Simulation summary

rhombohedral Ba$_{2}$Zr$_{2}$Ti$_{3}$O$_{12}$ (space group R$\bar{3}$, #148) by DFT-PBEsol -> unit cell volume (hexagonal axes, 57 atoms) 716.3 Å³
rhombohedral Na$_{2}$TaNbO$_{6}$ (space group R3, #146) by DFT (r2SCAN) -> unit cell volume (hexagonal axes) 356.4 Å³, number of formula units Z 3
rhombohedral Ta$_{2}$CrCo$_{3}$ (space group R$\bar{3}$m, #166) by hybrid DFT (HSE06) -> unit-cell volume (hexagonal axes) 225.7 Å³, number of formula units Z 3, volume per atom 12.54 Å³
RbPCl6 (space group C2/m) by DFT-PBEsol -> cell volume (16 atoms) 453.0 Å³
cubic AgRa$_{2}$ReO$_{6}$ (space group Fm$\bar{3}$m, #225) by DFT-PBEsol -> unit cell volume (40 atoms) 609.9 Å³
Ti2C (space group Fd-3m) by DFT (r2SCAN) -> unit cell volume (Z = 16) 642.2 Å³, volume per atom 13.38 Å³
orthorhombic TiCoSn (space group Pnma, #62) by DFT (r2SCAN) -> unit-cell volume 202.0 Å³, number of atoms in the cell 12
Al2CTe (space group I-42d) by DFT (r2SCAN) -> conventional cell volume 298.7 Å³, number of atoms in the cell 16, volume per atom 18.67 Å³
monoclinic strontium cobalt tungstate (space group C2/m, #12) by r2SCAN+U -> cell volume V (20 atoms) 250.0 Å³
rock-salt ZrN (space group Fm-3m) by DFT-PBE -> conventional cell volume 96.86 Å³, number of atoms in the cell 8
Ag3TeSe3Br (space group R3m) by DFT-PBEsol -> unit cell volume (hexagonal axes, Z = 3) 655.8 Å³
hexagonal AgIn$_{2}$AlO$_{5}$ (space group P$\bar{6}$m2, #187) by DFT (r2SCAN) -> unit cell volume (Z = 1) 113.0 Å³, volume per atom 12.56 Å³